DFT results

crystal & symmetry & functional & result \\
\hline
CaMg8Pd4 & I4/mmm & r2SCAN & unit cell volume (Z = 2) 498.9 Å³ \\
monoclinic In$_7$GaSn$_4$ & C2/m & r2SCAN & unit cell volume (24 atoms) 662.6 Å³ \\